Calculated properties

| compound | space group | case | functional | highest long-lived on-site d-electron moment in the paramagnetic (PM) phase [Bohr magnetons] | max. instantaneous d moment [Bohr magnetons] | quasiparticle mass renormalisation |
|---|---|---|---|---|---|---|
| Co2Ni2Ru | R-3m | +0.8% (0001) biaxial strain | PBEsol+DMFT | 1.013 | 1.704 | 2.390 |
| AlCo2Hf | P4/mmm | - | PBEsol+DMFT | 0.299 | 1.414 | 1.563 |